Calculated properties

We ran r2SCAN+U+rVV10 on RbMoCl<sub>6</sub> [Cm] and found that its hole mass (at 3° from the normal to the bc plane) is 9.8 m_e and its hole mass (along b) is 12 m_e.
When Zn<sub>2</sub>Cr<sub>2</sub>O<sub>7</sub> [Cm] is calculated with r2SCAN+U, the hole mass (normal to the bc plane) is 1.6 m_e, the hole mass (along c) is 2.4 m_e and the hole mass (along b) is 7.0 m_e.
When Fe<sub>2</sub>OBr<sub>3</sub> [C2/m] is calculated with r2SCAN+U+rVV10, the hole mass (along b) is 13 m_e and the hole mass (at 9° from c) is 50 m_e.
When SrSeO4 [I41/amd] is calculated with r2SCAN meta-GGA, the hole mass (in the ab plane) is 4.0 m_e and the hole mass (along c) is 6.9 m_e.
We ran r2SCAN meta-GGA on SnGe(PO4)2 [C2/m] and found that its hole mass (at 11° from c) is 1.3 m_e, its hole mass (along b) is 3.2 m_e and its hole mass (at 11° from the normal to the bc plane) is 15 m_e.
When Ca<sub>3</sub>SbP [R3c] is calculated with r2SCAN+rVV10, the hole mass (in the ab plane) is 1.8 m_e and the hole mass (along c) is 0.22 m_e.
When C13H24OS2 [P21] is calculated with r2SCAN+rVV10, the hole mass (along b) is 11 m_e and the hole mass (at 21° from [101]) is 42 m_e.
We ran r2SCAN+rVV10 on K<sub>2</sub>SeCl<sub>4</sub> [I4/mmm] and found that its hole mass (in the ab plane) is 6.9 m_e and its hole mass (along c) is 17 m_e.
We ran r2SCAN+rVV10 on SrAsSe<sub>3</sub> [P2<sub>1</sub>/c] and found that its hole mass (at 18° from [101]) is 0.94 m_e, its hole mass (at 15° from [10−1]) is 2.4 m_e and its hole mass (along b) is 3.9 m_e.
We ran r2SCAN meta-GGA on YSF [Pnma] and found that its hole mass (along b) is 0.69 m_e and its hole mass (along c) is 0.71 m_e.
We ran r2SCAN meta-GGA on PbO [P2<sub>1</sub>2<sub>1</sub>2<sub>1</sub>] and found that its hole mass (along b) is 1.1 m_e, its hole mass (along c) is 1.5 m_e and its hole mass (along a) is 2.2 m_e.
We ran r2SCAN+rVV10 on SrSn<sub>2</sub>Se<sub>4</sub> [Pnma] and found that its hole mass (along a) is 0.63 m_e, its hole mass (along c) is 1.3 m_e and its hole mass (along b) is 2.8 m_e.